{"formula": "CrHf3Se8", "sg": "R-3m", "xc": "r2SCAN+rVV10", "layer exfoliation energy [meV/Å^2]": 17.6, "E_exf [meV per atom]": 69, "exfoliation energy relative to a lower-energy bulk stacking [meV/Å^2]": 20.0, "density of states D(EF) of the free-standing layer [per eV per atom]": 0.22, "monolayer work function [eV]": 6.20}
{"formula": "monoclinic La2Pd2Cu", "sg": "C2/m, monoclinic", "xc": "r2SCAN meta-GGA", "density of states at the Fermi energy [per eV per atom]": 0.60}